Calculated properties

| compound | symmetry | functional | result |
|---|---|---|---|
| ScB3N4 | P-43m | r2SCAN | cell volume V (8 atoms) 62.38 Å³ |
| Mg7Cd16ZnSe16S8 | Pm | HSEsol | unit cell volume 1239 Å³; number of formula units Z 1 |
| Cs3(SH)2(SeH) | P-1 | HSE06 | conventional cell volume 594.9 Å³; number of atoms in the cell 18 |
| YTeI | P4/nmm | vdW-DF-C09 | unit-cell volume 185.2 Å³; number of formula units Z 2 |
| Ba2ScO3F | P4/nmm | PET-OMat-S (machine-learned potential) | unit cell volume (Z = 2) 243.2 Å³ |
| Co-Ag-Ni compound Co6AgNi | P-6m2 | PBEsol | unit cell volume 89.55 Å³; number of atoms in the cell 8 |
| InGa2AlSb4 (indium gallium aluminum antimonide) | Ima2 | PET-MAD-S 1.6 (machine-learned potential) | unit cell volume 977.8 Å³; number of formula units Z 4 |
| MoCoGe (molybdenum cobalt germanide) | Pnma | MACE-MPA-0 (machine-learned potential) | conventional cell volume 160.0 Å³; number of formula units Z 4 |
| Ca3ZnN4 (calcium zinc nitride) | P4/nmm | r2SCAN | cell volume V 236.6 Å³; number of atoms in the cell 16; volume per atom 14.79 Å³ |
| Ti2WO7 | C2/m | r²SCAN+U | unit cell volume 760.2 Å³; number of formula units Z 6 |
| Ta-Ni-Cu compound Ta3Ni4Cu | Pmmm | PBEsol | volume of the unit cell 105.2 Å³; number of formula units Z 1 |
| Mg3BeN2O | P4/mmm | PBE0 | unit-cell volume 71.35 Å³; number of atoms in the cell 7; volume per atom 10.19 Å³ |